{"compound": "BiGeO₄", "space_group": "No. 13", "method": "r2SCAN+rVV10, from the Fermi surface", "⟨ħω_p⟩ [eV]": 2.25}